## Ga3B2As4Sb (R3m)
r2SCAN meta-GGA results
cell volume (hexagonal axes, 30 atoms): 605.1 Å³
volume per atom: 20.17 Å³

## quartz-type GaAsO4
HSE06 hybrid DFT results
unit-cell volume (Z = 3): 257.8 Å³

## Nb3Mo3SiGe (R3)
r2SCAN meta-GGA results
conventional cell volume (hexagonal axes): 377.2 Å³
number of formula units Z: 3
volume per atom: 15.71 Å³

## Cd2SeTe (Pmn21)
TPSS results
unit cell volume: 262.1 Å³
number of formula units Z: 2
volume per atom: 32.76 Å³

## Zr3TiS8 (R-3m)
optB88-vdW results
volume of the unit cell (hexagonal axes): 809.8 Å³
number of atoms in the cell: 36
volume per atom: 22.49 Å³

## YRuPO (P4/nmm)
rSCAN results
cell volume: 124.3 Å³
number of formula units Z: 2

## Mg2CdTeSe2 (Cmc21)
HSEsol results
cell volume (Z = 4): 685.2 Å³

## W3Si2Ge4 (Fmm2)
DFT (PBE) results
unit cell volume: 534.4 Å³
number of formula units Z: 4

## Mg2ScAl3O8 (R-3m)
MACE-MPA-0 (machine-learned potential) results
cell volume (hexagonal axes): 434.5 Å³
number of formula units Z: 3
volume per atom: 10.35 Å³

## Be2AsN3 (Cmc21)
r2SCAN meta-GGA results
cell volume V: 207.1 Å³
number of formula units Z: 4
volume per atom: 8.630 Å³

## pyrite-type NiSe2 (Pa-3)
r2SCAN meta-GGA results
conventional cell volume: 219.7 Å³
number of atoms in the cell: 12

## SiS2 (P21/c)
DFT-LDA results
unit cell volume (12 atoms): 255.9 Å³